Calculated properties

When amorphous Si0.461B0.258C0.281:H (11 at.% H, 2.275 g/cm3) is calculated with r2SCAN with HSE06's shift (remark: a learned potential made the glass; this method failed a lab check: refractive index), the n (λ = 633 nm) is 3.357.

When P substituting for Te (site 2 of 3) in Hf2STe3 [Pm] (1 in 12) is calculated with HSE06+D3(BJ), the DOS near E_F (about ±0.4 eV) is 0.163 states/eV per atom.

We ran r2SCAN with HSE06 band edges on Li on Ca's site in CaBi6V4O20 [P-1] (in the growth that favours it most) (remark: further charges may be stable) and found that its E_f(q = +1, E_F = E_VBM) is 1.16 eV and its E_f(q = -1, E_F = E_VBM) is 2.12 eV.

We ran r2SCAN on hexagonal CuGa [P6/mmm] and found that its computed VBM–CBM gap is 0.00 eV.

We ran r2SCAN on triclinic CdPb3Ga4O10 [P1] and found that its electron effective mass is 0.69 mₑ.

When In_Li in monoclinic Li2In2SiSe6 [Cc] (Wyckoff site 4a, x = 0.21, y = 0.3, z = 0.67) is calculated with r2SCAN+rVV10 with HSE06 band edges (remark: further charges may be stable), the PL band width W(300 K) for hole capture by the +1 state is 0.39 eV.

We ran r2SCAN on rhombohedral Zr2Co3Ge [R-3m] and found that its unscreened intraband plasma energy is 3.96 eV, its smallest eigenvalue of the unscreened plasma frequency tensor is 3.12 eV, its lowest volume plasmon energy E_p is 18.05 eV, its quasi-static Q_LSPR (−ε_1/ε_2) at 633 nm is 0.02, its solar absorptance of an opaque sample is 38 % and its VLT (10 nm film) is 19 %.

When hexagonal Hf5CuSn3 [P6_3/mcm] is calculated with r2SCAN, the volume per atom is 20.3 A^3/atom.

When Na2PbI4 [Cmmm] is calculated with r2SCAN+rVV10, the shear modulus G is 8 GPa and the elastic modulus is 21 GPa.

We ran r2SCAN on Sr2CaAmO6 [P21/c] and found that its computed VBM–CBM gap is 0.49 eV.

We ran r2SCAN on monoclinic La2Ga2TeSe3 [Pm] and found that its directionally averaged hole effective mass (harmonic mean) is 0.345 mₑ, its Γ-point frequency of the computational cell's topmost phonon branch is 212.6 cm⁻¹ and its energy relative to the composition-weighted average of LaGaSe2 and LaGaTe2 in their Pmc21 forms is 5.152 meV atom⁻¹.

We ran r2SCAN on cubic ytterbium dialuminide [Fd-3m] and found that its shear modulus G is 55.9 GPa, its elastic modulus is 133 GPa, its transverse contraction ratio is 0.19, its mass density is 6.29 g/cm3, its bulk modulus (K) is 71.2 GPa and its universal anisotropy factor A_U is 0.01. Experimentally, it has a Poisson's ratio of 0.102, a density of 6.168 g/cm³ (X-ray density) and a bulk modulus of 47.5 GPa (approximate value).

We ran HSE06 on triclinic copper(II) fluorosulfate [P-1] and found that its computed single-layer band gap is 4.18 eV.

We ran HSEsol on the (001) surface of Zr4CuSe4S4 [F-43m] (10.4 Å film) and found that its vacuum work function is 4.63 eV.

When monoclinic Mn2Pd8Ga [C2/m] is calculated with BEEF-vdW (remark: not the ground state; doubtful: it includes the strain energy of another functional's geometry), the formation enthalpy is -0.27 eV/atom.

When orthorhombic LaAu3Al2 [Cmmm] is calculated with r2SCAN, the CIE 1976 lightness is 80, the a* (CIELAB colour) is -7, the CIELAB b* is 8 and the C*_ab is 11.

We ran r2SCAN on the (311) surface of Zr2S3 [Fddd] and found that its surface energy per unit area is 0.71 J m⁻².

When rhombohedral Sr6CdZr(BO3)6 [R-3] is calculated with r2SCAN, the Bader partial charge averaged over Sr sites is 1.65 e, the Bader partial charge averaged over Cd sites is 1.38 e, the Bader partial charge averaged over Zr sites is 2.70 e, the Bader partial charge averaged over B sites is 2.40 e and the Bader partial charge averaged over O sites is -1.58 e.

We ran r2SCAN on Ag7In2Sn2 [C2/m] and found that its number of electrons in occupied 4d states per Ag atom is 9.8, its silver 4d band centre (filled states only, Fermi level at zero) is -5.08 eV, its number of electrons in occupied 5s states per In atom is 1.4, its indium 5s band centre (filled states only, Fermi level at zero) is -5.52 eV, its number of electrons in occupied 5p states per In atom is 2.3 and its indium 5p band centre (filled states only, Fermi level at zero) is -3.23 eV.

When monoclinic Na2MnO3 [C2/m] is calculated with r2SCAN+rVV10, the mass density is 4.06 g/cm3, the signed distance to the hull of all other phases (positive above) is -79 meV atom⁻¹ and the cohesive energy per atom is 4.42 eV/atom.

When monoclinic potassium cobalt formate [C2/c] is calculated with r2SCAN+U, the number of electrons in occupied 2p states per C atom is 2.0, the occupied C 2p band center relative to the valence band maximum is -6.49 eV, the number of electrons in occupied 2p states per O atom is 4.8 and the occupied O 2p band center relative to the valence band maximum is -3.65 eV.

When KNaSr2Br6 [R3] is calculated with PBEsol, the directionally averaged hole effective mass (harmonic mean) is 1.176 mₑ, the polycrystalline shear modulus in the Voigt-Reuss-Hill approximation is 6.08 GPa, the E_VRH is 16.45 GPa, the single-crystal elastic constant C11 is 27.14 GPa and the single-crystal elastic constant C12 is 16.34 GPa.

We ran PET-OMat-S (machine-learned potential) on triclinic FeCo2NiPd [P-1] (P-1 ordering, 80% unlike pairs) and found that its volume per atom is 12.0 A^3/atom.

We ran r2SCAN with HSE06 band edges on Cl on S's site in sulvanite Cu3VS4 [P-43m] and found that its zero-phonon energy for electron capture at a centre of charge +1 is 1.15 eV, its structural relaxation energy after a defect of charge +1 captures an electron is 0.11 eV, its average phonon energy ⟨ħω⟩ for electron trapping at a defect of charge +1 is 36 meV, its lower-bound estimate of the Huang–Rhys parameter S for electron trapping in charge state +1 is 2.9, its classical activation energy for non-radiative electron capture by a centre of charge +1 is 2.56 eV and its emission peak energy for radiative electron capture in charge state +1 is 1.04 eV.

When orthorhombic RhPt5In2 [Pbam] is calculated with r2SCAN, the number of electrons in occupied 4d states per Rh atom is 8.3, the rhodium 4d band centre (filled states only, Fermi level at zero) is -2.15 eV, the number of electrons in occupied 5d states per Pt atom is 9.0, the platinum 5d band centre (filled states only, Fermi level at zero) is -3.21 eV, the number of electrons in occupied 5s states per In atom is 1.1 and the indium 5s band centre (filled states only, Fermi level at zero) is -6.45 eV.

When orthorhombic MgCo6Ge6 [Immm] is calculated with r2SCAN, the V_zz at the Mg nucleus is -1.10 ×10²¹ V/m², the electric field gradient asymmetry η at the magnesium nucleus is 0.01, the magnitude of e²qQ/h at the Mg site is 5.31 MHz and the highest zero-field quadrupole resonance frequency of the Mg nuclei is 1.59 MHz.

When hexagonal HoAgSn [P6_3mc] is calculated with r2SCAN, the imaginary part of the interband dielectric function at 0.5 eV is 3.8, the imaginary part of the interband dielectric function at 0.75 eV is 4.1, the imaginary part of the interband dielectric function at 1 eV is 20, the imaginary part of the interband dielectric function at 1.25 eV is 15, the imaginary part of the interband dielectric function at 1.5 eV is 14 and the imaginary part of the interband dielectric function at 2 eV is 33.

When orthorhombic SrMgSe4 [I222] is calculated with DD-RSH-CAM, the computed VBM–CBM gap is 2.16 eV.

When a neutral P vacancy in MnFe4B2P [I4/mcm] (P-rich) is calculated with r2SCAN, the formation energy of the unrelaxed defect is 2.82 eV and the variation of the total magnetic moment is 1.9 μB.

We ran HSE06 on a (1 1 0) slab of triclinic C18H30CdN4O6S2 [P-1] (terminated by H (out of C3H), with H, H (out of CNH), C (out of CH), H, a half-occupied layer of H, H (out of CH), CN (out of CNH), CH, 2 H, OH3, 3 C (out of C3H) and C beneath, from the bulk band edges) and found that its surface ionization energy is 5.78 eV.

When orthorhombic SrCu5As2 [Immm] is calculated with r2SCAN, the interband ε_2 averaged over 800–2500 nm is 19.

When rhombohedral ZnAlPSe [R3m] is calculated with HSE06+D3, the net magnetization is 0.00 Bohr magnetons per atom.